* Cu1 P1 S3 [P4_2/mnm]: DFT-r2SCAN energy above hull 0.0 meV/atom, cohesive energy 3.54 eV/atom, density 3.01 g/cm³
* K2Be2SnF8 (potassium beryllium tin fluoride) [R-3m]: DFT-r2SCAN energy above hull 19 meV/atom, cohesive energy 4.65 eV/atom, density 3.58 g/cm³, formation energy with spin-orbit coupling -3.137 eV/atom